Computed values

Calculations on CaMo2O4 (Fd-3m) with r²SCAN+U yield a net magnetic moment per magnetic atom with unconstrained spin directions of 0.00 μ_B.